{"compound": "MgZn2(AsO4)2", "space_group": "P21/c", "system": "vacancy on the As sublattice (V_As), Δμ at the growth limit of lowest defect ΔH_f", "method": "r2SCAN with HSE06 band edges", "defect formation energy at mid-gap [eV]": 6.52}
{"compound": "CuGaSnSe4", "space_group": "I-4", "method": "r2SCAN+rVV10 and r2SCAN", "frequency of the strongest IR mode [cm⁻¹]": 228, "IR intensity of the most intense mode [km/mol]": 414, "combined IR intensity of all vibrational modes [km/mol]": 1062, "highest longitudinal-optic (LO) polar mode frequency [cm⁻¹]": 258}
{"compound": "Ca2RhAu", "space_group": "P4/mmm", "method": "r²SCAN", "elastic stiffness C11 [GPa]": 104, "elastic stiffness C12 [GPa]": 41.9, "elastic stiffness C13 [GPa]": 47.5, "elastic stiffness C33 [GPa]": 94.5, "elastic stiffness C44 [GPa]": 32.8, "elastic stiffness C66 [GPa]": 27.5}
{"compound": "YGa2Ge", "space_group": "P4/mmm", "method": "r²SCAN", "hyperbolic window width [eV]": 0.00, "average interband dielectric loss factor ε″ over the 800–2500 nm band": 49}
{"compound": "hexagonal Na3P", "space_group": "P63/mmc", "method": "r2SCAN+SOC", "remark": "The undoped crystal's own electrons and holes change the coefficient by 10 μV/K or more up to 10¹⁸ per cm³ at 900 K, and the second set's often at heavier doping and lower temperature too. Those values hang on the gap, and on giving electrons and holes the same relaxation time. r2SCAN usually makes a gap too narrow. HSE06 gives these bands a gap of 1.08 eV", "undoped conductivity σ divided by scattering time τ at 600 K [×10¹⁸ per Ω m s]": 0.00072, "undoped conductivity σ divided by scattering time τ at 900 K [×10¹⁸ per Ω m s]": 0.030}
{"compound": "ThAgPO", "space_group": "P4/nmm", "method": "r²SCAN", "remark": "may be too low, without LO-TO splitting", "maximum phonon wavenumber [cm⁻¹]": 563}
{"compound": "CrW3S8", "space_group": "P-6m2", "system": "T = 600 K", "method": "r2SCAN+rVV10", "median v_g of heat-carrying phonons along the κ_max direction [km s⁻¹]": 2.7, "τ_median of heat carriers along the axis of largest κ [ps]": 31}
{"compound": "SrCuTaS4", "space_group": "P21/m", "method": "r2SCAN+rVV10", "calculated rate of change of the minimum vertical gap with the natural logarithm of volume [eV]": 1.04, "B [GPa]": 12.7}
{"compound": "CaNi5Si3", "space_group": "Cmcm", "method": "r²SCAN", "ħω_p [eV]": 3.15, "root-mean-square Fermi velocity [×10⁵ m/s]": 3.47, "product of resistivity and mean free path [×10⁻¹⁶ Ω m²]": 18.5, "lowest Drude plasma frequency [eV]": 2.72, "largest principal plasma frequency [eV]": 3.61, "ρλ product along the best axis [×10⁻¹⁶ Ω m²]": 14.5}
{"compound": "YScAl2N4", "space_group": "C2/m", "method": "r2SCAN+D3(BJ)-ATM", "volume per atom [A^3/atom]": 10.6}
{"compound": "KTlCu2Br4", "space_group": "I222", "method": "HSE", "calculated band gap [eV]": 3.64}
{"compound": "BaAu2P4", "space_group": "Fddd", "system": "(100) surface, 4.9 Å film", "method": "PET-OMAD-S (machine-learned potential)", "surface energy σ [J m-2]": 0.78}